Calculated properties

According to r²SCAN, tetragonal ZrNbCu2Si4 (space group P4mm) has a plasma frequency ω_p of 3.02 eV, an rms Fermi velocity ⟨v_F²⟩^(1/2) of 5.34 ×10⁵ m/s, a product of electrical resistivity ρ and carrier mean free path λ of 30.1 ×10⁻¹⁶ Ω m², a minimum plasma frequency of 1.59 eV, a maximum plasma frequency of 3.52 eV and a ρλ product along the best axis of 22.4 ×10⁻¹⁶ Ω m².
According to r²SCAN, orthorhombic NbW3Mo2 (space group Imma) has a plasma frequency ω_p of 6.81 eV, an rms Fermi velocity ⟨v_F²⟩^(1/2) of 8.26 ×10⁵ m/s, a product of electrical resistivity ρ and carrier mean free path λ of 9.23 ×10⁻¹⁶ Ω m², a minimum plasma frequency of 6.67 eV, a maximum plasma frequency of 7.03 eV and a ρλ product along the best axis of 9.07 ×10⁻¹⁶ Ω m².
At the r²SCAN level, La2Ni3RhP4 (space group P-4m2) shows a plasma frequency ω_p of 2.96 eV, an rms Fermi velocity ⟨v_F²⟩^(1/2) of 4.08 ×10⁵ m/s, a product of electrical resistivity ρ and carrier mean free path λ of 26.8 ×10⁻¹⁶ Ω m², a minimum plasma frequency of 2.43 eV, a maximum plasma frequency of 3.19 eV and a ρλ product along the best axis of 22.5 ×10⁻¹⁶ Ω m².
At the r²SCAN level, BaZnGe (space group P63/mmc) shows a plasma frequency ω_p of 1.85 eV, an rms Fermi velocity ⟨v_F²⟩^(1/2) of 4.67 ×10⁵ m/s, a product of electrical resistivity ρ and carrier mean free path λ of 70.7 ×10⁻¹⁶ Ω m², a minimum plasma frequency of 1.07 eV, a maximum plasma frequency of 2.13 eV and a ρλ product along the best axis of 55.1 ×10⁻¹⁶ Ω m².
At the r²SCAN level, tetragonal Cu3Ag5 (space group P4mm) shows a plasma frequency ω_p of 8.33 eV, an rms Fermi velocity ⟨v_F²⟩^(1/2) of 12.3 ×10⁵ m/s, a product of electrical resistivity ρ and carrier mean free path λ of 8.91 ×10⁻¹⁶ Ω m², a minimum plasma frequency of 8.08 eV, a maximum plasma frequency of 8.45 eV and a ρλ product along the best axis of 8.43 ×10⁻¹⁶ Ω m².
According to r²SCAN, rhombohedral Mg2Pd4CuSb (space group R-3m) has a plasma frequency ω_p of 4.91 eV, an rms Fermi velocity ⟨v_F²⟩^(1/2) of 6.64 ×10⁵ m/s, a product of electrical resistivity ρ and carrier mean free path λ of 14.1 ×10⁻¹⁶ Ω m², a minimum plasma frequency of 3.55 eV, a maximum plasma frequency of 5.47 eV and a ρλ product along the best axis of 11.7 ×10⁻¹⁶ Ω m².
According to r²SCAN, orthorhombic Ti3PtC (space group Cmcm) has a plasma frequency ω_p of 2.93 eV, an rms Fermi velocity ⟨v_F²⟩^(1/2) of 3.09 ×10⁵ m/s, a product of electrical resistivity ρ and carrier mean free path λ of 19.2 ×10⁻¹⁶ Ω m², a minimum plasma frequency of 1.76 eV, a maximum plasma frequency of 4.09 eV and a ρλ product along the best axis of 10.8 ×10⁻¹⁶ Ω m².
At the r²SCAN level, Ca3Ag2In (space group P4/mmm) shows a plasma frequency ω_p of 5.38 eV, an rms Fermi velocity ⟨v_F²⟩^(1/2) of 7.00 ×10⁵ m/s, a product of electrical resistivity ρ and carrier mean free path λ of 13.9 ×10⁻¹⁶ Ω m², a minimum plasma frequency of 4.32 eV, a maximum plasma frequency of 5.84 eV and a ρλ product along the best axis of 11.6 ×10⁻¹⁶ Ω m².
At the r²SCAN level, orthorhombic Gd3YAu4 (space group Pmm2) shows a plasma frequency ω_p of 2.95 eV, an rms Fermi velocity ⟨v_F²⟩^(1/2) of 3.45 ×10⁵ m/s, a product of electrical resistivity ρ and carrier mean free path λ of 21.3 ×10⁻¹⁶ Ω m², a minimum plasma frequency of 2.58 eV, a maximum plasma frequency of 3.13 eV and a ρλ product along the best axis of 19.6 ×10⁻¹⁶ Ω m².
At the r²SCAN level, tetragonal Sc2Zn2Al (space group P4/mbm) shows a plasma frequency ω_p of 4.11 eV, an rms Fermi velocity ⟨v_F²⟩^(1/2) of 4.33 ×10⁵ m/s, a product of electrical resistivity ρ and carrier mean free path λ of 13.1 ×10⁻¹⁶ Ω m², a minimum plasma frequency of 3.55 eV, a maximum plasma frequency of 5.05 eV and a ρλ product along the best axis of 8.31 ×10⁻¹⁶ Ω m².
According to r²SCAN, hexagonal Pt6AgAuB2 (space group P6/mmm) has a plasma frequency ω_p of 5.72 eV, an rms Fermi velocity ⟨v_F²⟩^(1/2) of 7.11 ×10⁵ m/s, a product of electrical resistivity ρ and carrier mean free path λ of 11.3 ×10⁻¹⁶ Ω m², a minimum plasma frequency of 5.47 eV, a maximum plasma frequency of 6.18 eV and a ρλ product along the best axis of 10.0 ×10⁻¹⁶ Ω m².
According to r²SCAN, Y3Rh2Ga3 (space group Cmcm) has a plasma frequency ω_p of 2.81 eV, an rms Fermi velocity ⟨v_F²⟩^(1/2) of 3.36 ×10⁵ m/s, a product of electrical resistivity ρ and carrier mean free path λ of 22.6 ×10⁻¹⁶ Ω m², a minimum plasma frequency of 1.90 eV, a maximum plasma frequency of 3.81 eV and a ρλ product along the best axis of 12.8 ×10⁻¹⁶ Ω m².
At the r²SCAN level, Ni4Ge3Te (space group Pmm2) shows a plasma frequency ω_p of 5.17 eV, an rms Fermi velocity ⟨v_F²⟩^(1/2) of 4.79 ×10⁵ m/s, a product of electrical resistivity ρ and carrier mean free path λ of 10.4 ×10⁻¹⁶ Ω m², a minimum plasma frequency of 4.52 eV, a maximum plasma frequency of 6.00 eV and a ρλ product along the best axis of 7.83 ×10⁻¹⁶ Ω m².
At the r²SCAN level, monoclinic TiNb2Te4 (space group C2/m) shows a plasma frequency ω_p of 1.85 eV, an rms Fermi velocity ⟨v_F²⟩^(1/2) of 2.68 ×10⁵ m/s, a product of electrical resistivity ρ and carrier mean free path λ of 40.8 ×10⁻¹⁶ Ω m², a minimum plasma frequency of 1.33 eV, a maximum plasma frequency of 2.13 eV and a ρλ product along the best axis of 32.5 ×10⁻¹⁶ Ω m².
At the r²SCAN level, Ca5Zn4Ge (space group P4/mmm) shows a plasma frequency ω_p of 5.37 eV, an rms Fermi velocity ⟨v_F²⟩^(1/2) of 6.90 ×10⁵ m/s, a product of electrical resistivity ρ and carrier mean free path λ of 12.7 ×10⁻¹⁶ Ω m², a minimum plasma frequency of 4.38 eV, a maximum plasma frequency of 5.81 eV and a ρλ product along the best axis of 10.8 ×10⁻¹⁶ Ω m².
At the r²SCAN level, tetragonal Ca2Ni3CuAs4 (space group P-4m2) shows a plasma frequency ω_p of 4.03 eV, an rms Fermi velocity ⟨v_F²⟩^(1/2) of 5.41 ×10⁵ m/s, a product of electrical resistivity ρ and carrier mean free path λ of 17.3 ×10⁻¹⁶ Ω m², a minimum plasma frequency of 3.20 eV, a maximum plasma frequency of 4.38 eV and a ρλ product along the best axis of 14.5 ×10⁻¹⁶ Ω m².
At the r²SCAN level, rhombohedral Ta2Al4C5 (space group R-3m) shows a plasma frequency ω_p of 2.94 eV, an rms Fermi velocity ⟨v_F²⟩^(1/2) of 5.39 ×10⁵ m/s, a product of electrical resistivity ρ and carrier mean free path λ of 32.9 ×10⁻¹⁶ Ω m², a minimum plasma frequency of 1.00 eV, a maximum plasma frequency of 3.54 eV and a ρλ product along the best axis of 23.2 ×10⁻¹⁶ Ω m².
According to r²SCAN, Ti2Pd5Pt5 (space group C2/m) has a plasma frequency ω_p of 3.12 eV, an rms Fermi velocity ⟨v_F²⟩^(1/2) of 2.72 ×10⁵ m/s, a product of electrical resistivity ρ and carrier mean free path λ of 15.4 ×10⁻¹⁶ Ω m², a minimum plasma frequency of 2.91 eV, a maximum plasma frequency of 3.25 eV and a ρλ product along the best axis of 13.8 ×10⁻¹⁶ Ω m².
According to r²SCAN, orthorhombic ordered Hf0.7Zr0.3 (space group Immm) has a plasma frequency ω_p of 3.60 eV, an rms Fermi velocity ⟨v_F²⟩^(1/2) of 3.27 ×10⁵ m/s, a product of electrical resistivity ρ and carrier mean free path λ of 13.4 ×10⁻¹⁶ Ω m², a minimum plasma frequency of 3.39 eV, a maximum plasma frequency of 3.78 eV and a ρλ product along the best axis of 12.5 ×10⁻¹⁶ Ω m².
At the r²SCAN level, tetragonal Sc2FePdC (space group P4/mmm) shows a plasma frequency ω_p of 3.64 eV, an rms Fermi velocity ⟨v_F²⟩^(1/2) of 3.39 ×10⁵ m/s, a product of electrical resistivity ρ and carrier mean free path λ of 13.7 ×10⁻¹⁶ Ω m², a minimum plasma frequency of 3.33 eV, a maximum plasma frequency of 4.19 eV and a ρλ product along the best axis of 11.7 ×10⁻¹⁶ Ω m².
According to r²SCAN, tetragonal MoPd4Pt4 (space group I4/mmm) has a plasma frequency ω_p of 4.54 eV, an rms Fermi velocity ⟨v_F²⟩^(1/2) of 3.35 ×10⁵ m/s, a product of electrical resistivity ρ and carrier mean free path λ of 9.46 ×10⁻¹⁶ Ω m², a minimum plasma frequency of 4.18 eV, a maximum plasma frequency of 4.70 eV and a ρλ product along the best axis of 8.93 ×10⁻¹⁶ Ω m².
According to r²SCAN, tetragonal Ba2IrPt3Sn4 (space group P-4m2) has a plasma frequency ω_p of 4.05 eV, an rms Fermi velocity ⟨v_F²⟩^(1/2) of 5.30 ×10⁵ m/s, a product of electrical resistivity ρ and carrier mean free path λ of 16.6 ×10⁻¹⁶ Ω m², a minimum plasma frequency of 2.38 eV, a maximum plasma frequency of 4.67 eV and a ρλ product along the best axis of 12.2 ×10⁻¹⁶ Ω m².
According to r2SCAN+rVV10, monoclinic FrReBr6 (space group C2/c) has a plasma frequency ω_p of 0.81 eV, an rms Fermi velocity ⟨v_F²⟩^(1/2) of 1.24 ×10⁵ m/s, a product of electrical resistivity ρ and carrier mean free path λ of 99.4 ×10⁻¹⁶ Ω m², a minimum plasma frequency of 0.44 eV, a maximum plasma frequency of 1.01 eV and a ρλ product along the best axis of 63.8 ×10⁻¹⁶ Ω m².
According to r²SCAN, AgBiSn2S4 (space group P2/m) has a plasma frequency ω_p of 1.03 eV, an rms Fermi velocity ⟨v_F²⟩^(1/2) of 4.15 ×10⁵ m/s, a product of electrical resistivity ρ and carrier mean free path λ of 218 ×10⁻¹⁶ Ω m², a minimum plasma frequency of 0.90 eV, a maximum plasma frequency of 1.16 eV and a ρλ product along the best axis of 188 ×10⁻¹⁶ Ω m².
According to r²SCAN, trigonal TiVGeN (space group P-3m1) has a plasma frequency ω_p of 4.03 eV, an rms Fermi velocity ⟨v_F²⟩^(1/2) of 3.63 ×10⁵ m/s, a product of electrical resistivity ρ and carrier mean free path λ of 12.6 ×10⁻¹⁶ Ω m², a minimum plasma frequency of 2.98 eV, a maximum plasma frequency of 4.46 eV and a ρλ product along the best axis of 10.3 ×10⁻¹⁶ Ω m².
At the r²SCAN level, tetragonal Mg3Cu13 (space group P4mm) shows a plasma frequency ω_p of 6.67 eV, an rms Fermi velocity ⟨v_F²⟩^(1/2) of 9.12 ×10⁵ m/s, a product of electrical resistivity ρ and carrier mean free path λ of 10.5 ×10⁻¹⁶ Ω m², a minimum plasma frequency of 5.54 eV, a maximum plasma frequency of 7.16 eV and a ρλ product along the best axis of 9.33 ×10⁻¹⁶ Ω m².
At the r²SCAN level, Ag6ZnSn (space group P-1) shows a plasma frequency ω_p of 5.93 eV, an rms Fermi velocity ⟨v_F²⟩^(1/2) of 9.88 ×10⁵ m/s, a product of electrical resistivity ρ and carrier mean free path λ of 14.6 ×10⁻¹⁶ Ω m², a minimum plasma frequency of 5.76 eV, a maximum plasma frequency of 6.05 eV and a ρλ product along the best axis of 14.0 ×10⁻¹⁶ Ω m².
At the r²SCAN level, cubic LaPdAg4 (space group F-43m) shows a plasma frequency ω_p of 4.15 eV, an rms Fermi velocity ⟨v_F²⟩^(1/2) of 4.32 ×10⁵ m/s and a product of electrical resistivity ρ and carrier mean free path λ of 14.6 ×10⁻¹⁶ Ω m².
At the r²SCAN level, LaPd2SiP (space group I4mm) shows a plasma frequency ω_p of 4.59 eV, an rms Fermi velocity ⟨v_F²⟩^(1/2) of 6.20 ×10⁵ m/s, a product of electrical resistivity ρ and carrier mean free path λ of 14.7 ×10⁻¹⁶ Ω m², a minimum plasma frequency of 4.18 eV, a maximum plasma frequency of 5.31 eV and a ρλ product along the best axis of 11.9 ×10⁻¹⁶ Ω m².
At the r²SCAN level, orthorhombic MoZn3 (space group Cmmm) shows a plasma frequency ω_p of 3.21 eV, an rms Fermi velocity ⟨v_F²⟩^(1/2) of 5.79 ×10⁵ m/s, a product of electrical resistivity ρ and carrier mean free path λ of 30.1 ×10⁻¹⁶ Ω m², a minimum plasma frequency of 2.68 eV, a maximum plasma frequency of 3.75 eV and a ρλ product along the best axis of 22.7 ×10⁻¹⁶ Ω m².
According to r2SCAN+rVV10, EuGdAgTe3 (space group P21/m) has a plasma frequency ω_p of 0.41 eV, an rms Fermi velocity ⟨v_F²⟩^(1/2) of 1.34 ×10⁵ m/s, a product of electrical resistivity ρ and carrier mean free path λ of 707 ×10⁻¹⁶ Ω m², a minimum plasma frequency of 0.15 eV, a maximum plasma frequency of 0.49 eV and a ρλ product along the best axis of 492 ×10⁻¹⁶ Ω m².
According to r²SCAN, orthorhombic MgGaSi (space group Pnma) has a plasma frequency ω_p of 5.79 eV, an rms Fermi velocity ⟨v_F²⟩^(1/2) of 9.23 ×10⁵ m/s, a product of electrical resistivity ρ and carrier mean free path λ of 15.0 ×10⁻¹⁶ Ω m², a minimum plasma frequency of 3.59 eV, a maximum plasma frequency of 7.13 eV and a ρλ product along the best axis of 10.6 ×10⁻¹⁶ Ω m².